DFT results

| Compound | Symmetry | Theory | Result |
|---|---|---|---|
| AgCuS2 | Pmmm | DFT (r2SCAN) | Ag-4d N(E_F) per eV per Ag atom 0.20; Cu-3d N(E_F) per eV per Cu atom 0.29; S-3p N(E_F) per eV per S atom 0.52 |
| MoBi2S | C2/m, No. 12 | r²SCAN+rVV10 | Mo-4d N(E_F) per eV per Mo atom 0.44; Bi-6s N(E_F) per eV per Bi atom 0.026; Bi-6p N(E_F) per eV per Bi atom 0.22; S-3p N(E_F) per eV per S atom 0.053 |